trigonal SrMg2As2 (strontium magnesium arsenide) (No. 164), n-type conduction
functional: HSE06 with spin–orbit coupling
Seebeck coefficient at 300 K (doping 1e+18 per cm³): -529 μV/K
Seebeck coefficient at 300 K (doping 1e+19 per cm³): -332 μV/K
Seebeck coefficient at 300 K (doping 1e+20 per cm³): -150 μV/K
Seebeck coefficient at 300 K (doping 1e+21 per cm³): -36 μV/K

orthorhombic La3Cu2In7 intermetallic (No. 65)
functional: DFT-r2SCAN
elastic constant (C11): 124 GPa
elastic constant (C12): 45.8 GPa
elastic constant (C13): 29.9 GPa
elastic constant (C22): 110 GPa
elastic constant (C23): 43.9 GPa
elastic constant (C33): 110 GPa

Sc6Te2Se (C2/m), (310) surface, ending in Te over Sc
functional: DFT-r2SCAN
surface energy: 0.83 J/m²

orthorhombic SrCaAg intermetallic (No. 62)
functional: DFT-r2SCAN
plasma frequency: 2.98 eV
rms Fermi velocity: 4.05 ×10⁵ m/s
resistivity times mean free path: 23.8 ×10⁻¹⁶ Ω m²
lowest plasma frequency: 2.60 eV
highest plasma frequency: 3.35 eV
resistivity times mean free path along best axis: 20.3 ×10⁻¹⁶ Ω m²